Compound & Symmetry & Theory & Result \\
\hline
Ca3Pt & Cmcm, No. 63 & r2SCAN meta-GGA & unit cell volume 491.8 Å³; number of formula units Z 4; volume per atom 30.74 Å³ \\
Ge2SrTe3 & P-3m1, No. 164 & MS-B86bl & unit cell volume 182.1 Å³; number of atoms in the cell 6; volume per atom 30.35 Å³ \\